Calculated properties

crystal & symmetry & method & result & measured \\
\hline
Sr$_5$In$_6$ & P$\bar{6}$m2, hexagonal & r²SCAN & energy above hull 79 meV/atom; cohesive energy 2.62 eV/atom; states at Fermi level 0.46 per eV per atom; unenhanced Sommerfeld coefficient 12.0 mJ/(mol K²); density 5.13 g/cm³ & - \\
Nb$_4$CuC$_2$S & P$\bar{6}$m2, hexagonal & r²SCAN & energy above hull 94 meV/atom; cohesive energy 6.58 eV/atom; states at Fermi level 0.27 per eV per atom; unenhanced Sommerfeld coefficient 5.04 mJ/(mol K²); density 7.40 g/cm³ & - \\
Hf3Mn2Ag & P4/mmm & r²SCAN & energy above hull 132 meV/atom; cohesive energy 4.75 eV/atom; states at Fermi level 0.58 per eV per atom; unenhanced Sommerfeld coefficient 8.22 mJ/(mol K²); density 12.27 g/cm³; formation energy with spin-orbit coupling -0.025 eV/atom & - \\
CuPd$_{6}$Pa & P4/mmm & r²SCAN & energy above hull 0.0 meV/atom; cohesive energy 4.91 eV/atom; states at Fermi level 0.27 per eV per atom; unenhanced Sommerfeld coefficient 5.04 mJ/(mol K²); density 12.25 g/cm³; formation energy with spin-orbit coupling -0.563 eV/atom & - \\
La$_2$Mg$_2$Ni$_{15}$ & R$\bar{3}$m, rhombohedral & r²SCAN & energy above hull 53 meV/atom; cohesive energy 4.42 eV/atom; states at Fermi level 0.82 per eV per atom; unenhanced Sommerfeld coefficient 36.9 mJ/(mol K²); density 7.95 g/cm³ & - \\
Fe$_3$Si & Pm$\bar{3}$n, cubic & r²SCAN & energy above hull 0.0 meV/atom; cohesive energy 4.88 eV/atom; states at Fermi level 0.39 per eV per atom; unenhanced Sommerfeld coefficient 3.72 mJ/(mol K²); density 6.99 g/cm³ & Fe3Si (cubic, Fm-3m): density 7.23 g/cm³ \\
Y$_2$Nb$_4$Zn$_3$C$_3$ & C2/c, monoclinic & r²SCAN & energy above hull 29 meV/atom; cohesive energy 5.65 eV/atom; states at Fermi level 0.43 per eV per atom; unenhanced Sommerfeld coefficient 12.1 mJ/(mol K²); density 6.85 g/cm³ & - \\
PrRh3C & Pm-3m & r²SCAN & energy above hull 12 meV/atom; states at Fermi level 0.14 per eV per atom; unenhanced Sommerfeld coefficient 1.65 mJ/(mol K²); density 10.21 g/cm³ & - \\
Zr2Mn3Ge & C2/m & r²SCAN & energy above hull 98 meV/atom; cohesive energy 4.50 eV/atom; states at Fermi level 0.74 per eV per atom; unenhanced Sommerfeld coefficient 10.50 mJ/(mol K²); density 7.04 g/cm³ & - \\
Ni$_4$CuGa$_3$ & P4/mmm, tetragonal & r²SCAN & energy above hull 28 meV/atom; cohesive energy 4.18 eV/atom; states at Fermi level 0.57 per eV per atom; unenhanced Sommerfeld coefficient 10.80 mJ/(mol K²); density 9.05 g/cm³ & - \\
BaPt$_2$Ga$_5$ & Immm, orthorhombic & r²SCAN & energy above hull 3 meV/atom; cohesive energy 4.14 eV/atom; states at Fermi level 0.27 per eV per atom; unenhanced Sommerfeld coefficient 5.12 mJ/(mol K²); density 9.13 g/cm³; formation energy with spin-orbit coupling -0.685 eV/atom & - \\
YSnSe & I4/mmm & r2SCAN+rVV10 & energy above hull 40 meV/atom; cohesive energy 4.92 eV/atom; states at Fermi level 0.38 per eV per atom; unenhanced Sommerfeld coefficient 2.70 mJ/(mol K²); density 6.32 g/cm³; formation energy with spin-orbit coupling -1.412 eV/atom & - \\